Calculated properties

According to r2SCAN, Li₃ClF₂ [Immm] has a r2SCAN gap without the coupling of 7.49 eV.
According to HSE06, a substitutional vanadium impurity at the cobalt site in orthorhombic perovskite YCoO₃ (remark: further charges may be stable) has a transition level above valence band (+2/0) of 1.48 eV, a transition level below conduction band (+2/0) of 1.69 eV, a transition level above valence band (0/-1) of 2.56 eV and a transition level below conduction band (0/-1) of 0.61 eV.
According to r2SCAN, La2ScRh4Si3 [P-4m2] has a shear modulus of 50.1 GPa, a Young's modulus of 134 GPa, a Poisson ratio of 0.34, a density of 7.42 g/cm³, a hydrostatic bulk modulus of 137 GPa and a universal anisotropy index of 0.19.
According to r²SCAN+rVV10, LiScAl2 [F-43m] has a volume of 17 Å³ per atom.
According to r²SCAN+D3(BJ)-ATM, BaLa₂ZnO₅ [I4/mcm] has a static permittivity of 29. As measured, it has a static permittivity of 20.3 (ceramic, microwave frequency).
According to r²SCAN+rVV10, P42/n Hf3Ge(110) on Fm-3m HfB12(100) has a work of separation of 5.32 J/m², a shortest distance across of 2.23 Å and a contact potential of -0.869 eV.
According to r2SCAN, V 2p core-level photoemission in Cr3Si-type V₃As (reference: vanadium, in space group 229) has a binding energy from the Fermi level of 512.25 eV, a binding energy shift of 0.15 eV, an initial state part of the shift of 0.05 eV and a screening part of the shift of 0.11 eV.
At the r2SCAN level, Ca₃Ir₂C [C2/c] shows a unscreened plasma energy of free electrons of 3.47 eV, a least unscreened plasma energy over polarisations of 1.72 eV, a lowest plasmon of 12.66 eV, a sunlight absorbed by an opaque piece of 54 % and a width of hyperbolic range of 0.31 eV.
According to r²SCAN with spin–orbit coupling, kesterite AgCuZnSnSe₄ (remark: The undoped crystal's own electrons and holes change the coefficient by 10 μV/K or more up to 10¹⁸ per cm³ at 300 K, up to 10¹⁹ at 600 K and up to 10²⁰ at 900 K, and the second set's often at heavier doping and lower temperature too. Those values, of which some even have their sign reversed, hang on the gap, and on giving electrons and holes the same relaxation time. r2SCAN usually makes a gap too narrow. HSE06 gives these bands a gap of 0.75 eV) has a undoped Seebeck coefficient (300 K) of -157 μV/K, a undoped Seebeck coefficient (600 K) of -99 μV/K and a undoped Seebeck coefficient (900 K) of -88 μV/K.
At the r2SCAN level, Ba₃Mn₂IrO₉(101̄1) [R3̄m] (top layer half a layer of BaO, then Ba, from the bulk band edges) shows a surface ionization energy of 3.1 eV.
According to HSE06, a substitutional tungsten impurity at the gallium site in ZnInGaO₄ [R3m] has a zero phonon line (hole capture at charge +2) of 1.91 eV, a relaxation energy (hole capture at charge +2) of 0.97 eV, a mean phonon energy (hole capture at charge +2) of 84 meV, a lower bound on the Huang Rhys factor (hole capture at charge +2) of 11.6 and a classical barrier to nonradiative capture (hole capture at charge +2) of 0.22 eV.
At the HSE06 level, a substitutional aluminum impurity at the zinc site in Sr₂Zn₂O₂SeS [P3m1] (1c site (2/3, 1/3, 0.78)) shows a transition level above valence band (+1/0) of 3.07 eV and a transition level below conduction band (+1/0) of 0.03 eV.
According to r2SCAN, TaFeP [Pnma] has a bulk modulus of 285 GPa.
At the r2SCAN level, Pd₂PtAu [R3̄m] shows a volume of 16 Å³ per atom.
At the r²SCAN+rVV10 with HSE06 band edges level, Sb on S's site in Sb2S3 [P-1] (site 2i at 0.28 0.43 0.61) shows a transition level above valence band (+3/+1) of 0.43 eV, a transition level below conduction band (+3/+1) of 2.01 eV, a transition level above valence band (+1/0) of 1.25 eV, a transition level below conduction band (+1/0) of 1.19 eV, a transition level above valence band (0/-1) of 1.28 eV and a transition level below conduction band (0/-1) of 1.16 eV.
At the r2SCAN level, 4H-ZnS(213̄0) (top layer ZnS, then Zn₂S₂) shows a tensile surface stress averaged over directions of 0.1 N/m.
At the r2SCAN level, BaSr₂Ca₄ [P3m1] shows a resistivity times mean free path along worst axis of 252 ×10⁻¹⁶ Ω m² and a spin polarisation of current of 7 %.
At the r2SCAN level, ErMoO₄F [P2₁/c] (T = 600 K) shows a lattice thermal conductivity (a) of 1.6 W/(m K), a lattice thermal conductivity (b) of 1.4 W/(m K) and a lattice thermal conductivity (c) of 1.7 W/(m K).
At the r²SCANh level, fcc Cu shows an elastic constant C11 of 189 GPa, an elastic constant C12 of 138 GPa and an elastic constant C13 of 138 GPa. Measurements on it find a C11 of 168 GPa (single crystal, 300 K) and a C12 of 123 GPa (fcc, single crystal, 298 K).
At the r2SCAN level, MnRhPt₆ [Fm3̄m] shows a net moment of 0.0 μB per atom.
According to r²SCAN+U, KCeCr₂O₈ [P3̄m1] has a field gradient Vzz (K) of -1.73 ×10²¹ V/m², a field gradient's asymmetry (K) of 0.00, a quadrupole coupling size (K) of 2.53 MHz, a highest NQR line (K) of 1.26 MHz, a field gradient Vzz (Cr) of -0.91 ×10²¹ V/m² and a field gradient's asymmetry (Cr) of 0.00.
According to TM, NbSn₂S₆ [C2/m] has a calculated band gap of 0.0 eV.
According to r²SCAN+rVV10, a tetragonal CdSiAs₂ (110)/tetragonal HgCdTe₂ (100) [zincblende (110)] stack has a work of separation of 0.477 J/m², a shortest distance across of 2.48 Å and an interface dipole of 0.0764 eV.
According to r2SCAN, Sc4Pd2Cu [R-3m] has a nearest neighbours (Sc–Pd) of 2.78 Å and a nearest neighbours (Sc–Cu) of 2.82 Å.
According to r2SCAN, LaPdCuGa₂ [P4/nmm] has a density of 7.81 g/cm³, an energy above competing phases of 17 meV/atom, a cohesive energy of 4.19 eV/atom and a states at Fermi level of 0.66 per eV per atom.
According to r²SCAN+rVV10 shifted to the HSE06 gap, NaBeInCl4 [P21/m] has a refractive index at 589 nm (at 5° from a) of 1.87, a refractive index at 589 nm (along b) of 1.90 and a refractive index at 589 nm (nearly perpendicular to the ab plane) of 1.92.
At the LDA level, Zr₃TiPt₄Pd₈ [I4/mmm] shows a density of states within about 0.4 eV of the Fermi level of 0.567 states/eV per atom.
According to TASK, VAl2Fe [Cccm] has a density of states within about 0.4 eV of the Fermi level of 0.571 states/eV per atom, a spin polarisation near the Fermi level of 11.10 % and a largest spin moment on one atom of 2.781 μB.
At the r²SCAN+rVV10 level, NiV₂Se₄S₂ [C2/m] shows an absorption of a small sphere in water (400 to 700 nm) of 11 μm²/μm³ and an absorption of a small sphere in water (700 to 1350 nm) of 4.0 μm²/μm³.
According to r²SCAN+U, ScVSbO6 [C2/c] has an effective density of valence states at 300 K of 4e+20 per cm³, a distance to the next valence band of its spin of 0.02 eV and a distance to the valence top of the other spin of 1.08 eV.
At the r2SCAN level, BaBi₇Ti₆O₂₄ [P1] shows a mean electron mass of 2.90 electron masses.
At the r²SCAN+rVV10, against HSE06's band edges level, chlorine at an interstitial site in t-Te shows a defect's donor level, below the conduction-band bottom of 0.16 eV, a defect's acceptor level, above the valence-band top of 0.44 eV and a defect's deepest level, from the nearer band edge of 0.16 eV.